Simulation summary

formula, space group, theory, remark, bulk modulus [GPa], measured
CaAuAl2, Cmcm, r²SCAN, -, 71, -
CrRh4ZnGa2, No. 123, r²SCAN, -, 208, -
Mg3IrAl3Ge2, P-62m, r²SCAN, -, 88, -
RhAl, P213, r²SCAN, -, 196, -
NaClO3, P213, revPBE+D3, -, 27, "bulk modulus 25.58 GPa (cubic, 298 K, adiabatic, from single-crystal constants, ultrasonic pulse)"
Y2Mg2Zn15, No. 166, r²SCAN, -, 86, -
Ca4MgB3N6, No. 229, r²SCAN, -, 98, -
Ti2AuGa3, No. 44, r²SCAN, -, 132, -
Y2CoRu, No. 225, r²SCAN, -, 94, -
CaPdZnAl, No. 160, r²SCAN, -, 60, -
Pr2AgSi3, No. 191, r²SCAN, -, 93, -
VPt2Al4, R-3m, r²SCAN, -, 159, -
ScMgGaAl, No. 47, r²SCAN, -, 75, -
Ca2Ir2InAl3, No. 8, r²SCAN, -, 64, -
Pd2Au3Sn2, No. 12, r²SCAN, -, 117, -
FeIr4Zn2Sn, No. 123, MACE-MPA-0 (machine-learned potential), doubtful: it relaxed to a cell whose proportions differ from the given one's by over 8%, 216, -
C12H14CoN4O6, No. 2, r²SCAN+rVV10, -, 18, -
La8Te4SeS3, No. 166, r²SCAN+rVV10, -, 70, -
V3O2F5, No. 71, r²SCAN+U, -, 56, -
Sn4Bi3, No. 166, r²SCAN+rVV10, -, 48, -
C14H4N4F6, P-1, r²SCAN+rVV10, -, 14, -
KNaSnSi3As6, C2/c, r²SCAN, -, 31, -
Sc2MgN, P63/mmc, r²SCAN, -, 79, -
PdC10N2H10Cl2, No. 2, r²SCAN+rVV10, -, 14, -